Calculated properties

## CaPdCuGa2 (I-4m2)
PBEsol+DMFT results
largest long-lived d-shell local moment in the paramagnetic state: 0.019 Bohr magnetons
largest unscreened (instantaneous) d-shell local moment: 0.672 Bohr magnetons
quasiparticle mass enhancement: 1.004